Simulation summary

4H-SiC with an amorphous Ga0.7Al0.3O0.91N0.39 overlayer by r²SCAN with hybrid band edges (remark: a learned potential made the glass; this method failed a lab check: barrier for electrons) => ΔE_c (barrier for electrons) -0.737 eV
Sr2IrO3, (100)-cut slab, about 7 Å thick (on the ordered crystal's own axes), with Co for the outermost Ir by optB88-vdW => calculated energy band gap 0.00 eV
K2BaTa2O7 in I4/mmm, no. 139, on the lattice of K2SrTa2O7 by GGA-PBEsol => frequency of the lowest Γ-point optical mode (negative values denote imaginary frequencies) 71.87 cm⁻¹, average ε_∞ 4.312, polarization-averaged long-wavelength refractive index 2.076, birefringence n_∥ − n_⊥ relative to the optic axis -0.155
As2Se2S in C2/m, no. 12, selenium on the sulfur site (Se_{S}) by r²SCAN+rVV10 with HSE06 band edges => ZPL of the conduction-band-to-defect transition (initial charge state -1) 0.61 eV, lattice relaxation energy for electron capture by the -1 charge state 0.44 eV, average phonon energy for electron capture in charge state -1 19 meV, lower bound on the Huang–Rhys factor S for electron capture in charge state -1 23.3, classical energy barrier to non-radiative electron capture by the defect in charge state -1 0.02 eV
Rh4AgZnGa2 in P4/mmm, no. 123 by r²SCAN => average interband contribution to Im(ε) in the 800–2500 nm range 21
BaFe4InO7 in P21 by r²SCAN+U => number of electrons in occupied 5p states per In atom 0.7, VBM-referenced center of mass of the occupied In 5p partial DOS -5.00 eV, number of electrons in occupied 2p states per O atom 5.2, VBM-referenced center of mass of the occupied O 2p partial DOS -3.96 eV
FrAuSe in Cmcm, no. 63, gold-site mercury (Hg_{Au}), 25% Hg by HSE (remark: doubtful) => calculated largest energy gap near the Fermi level 0.979 eV
C8H8Br2O in P21, no. 4 by r²SCAN+rVV10 => conduction-band density-of-states effective mass 10 m0, effective conduction band density of states (300 K) 8.1e+20 cm^-3, E_CB2 − E_CB1 0.00 eV, hole effective mass m_p* 3.5 m0, m_dh* 7.8 m0, valence-band effective DOS at 300 K 5.4e+20 cm^-3